Computed values

InZr2C in Cm; optPBE-vdW; cell volume (8 atoms): 149.1 Å³
RbCsSe in P4/nmm; sX-LDA; cell volume: 235.3 Å³; number of atoms in the cell: 6; volume per atom: 39.22 Å³
LiAgO2 in Pnma; r²SCAN+rVV10; cell volume: 178.7 Å³; number of formula units Z: 4
KCsH2 in P-3m1; r²SCAN+rVV10; cell volume: 104.9 Å³; number of atoms in the cell: 4; volume per atom: 26.23 Å³